DFT results

Ga2Al3As5 (Cm); PBEsol (remark: doubtful: it relaxed to a cell whose proportions differ from the given one's by over 8%); cell volume V (20 atoms) 456.7 Å³
MnGa2Si3 (Cmmm); r2SCAN; volume of the conventional unit cell 2540 Å³; number of atoms in the cell 144; volume per atom 17.64 Å³
Ni3RuSb3 (P6122); r2SCAN+rVV10; unit cell volume (Z = 6) 679.6 Å³; volume per atom 16.18 Å³
GaAlP2 (R3m); MACE-MPA-0 (machine-learned potential); conventional cell volume (hexagonal axes) 998.6 Å³; number of formula units Z 12; volume per atom 20.80 Å³